DFT results

Ce1 O5 V2 [Pbam], (021) face / DFT-r2SCAN / workfunction: 3.81 eV
Mn3Pd7 [C2/m], (001) surface, ending in half a plane of Mn over Pd and Pd / DFT-r2SCAN / workfunction: 4.40 eV
A15 Nb₃Au, (100) face, outermost layer a half layer of Nb, subsurface Nb₂Au / DFT-r2SCAN / workfunction: 4.04 eV
Ge2 Mn1 V1 Zr2 [P4̄m2], (001) face, 21.2 Å film / DFT-r2SCAN (remark: doubtful) / workfunction: 3.21 eV
Cu4 Pd7 Ti1 [P3̄m1], (101̄0) face, 7.4 Å film / DFT (LDA) / workfunction: 5.25 eV
In2 La1 Pd1 [Cmcm], (001) face, 18.7 Å film / DFT-PBEsol / workfunction: 3.94 eV
Fe4Rh3Pd [P4/mmm], (111) surface / DFT-r2SCAN / workfunction: 4.50 eV
Mg6RhAg2 [P-3m1], (10-10) surface, 8.0 Å film / BEEF-vdW / workfunction: 3.87 eV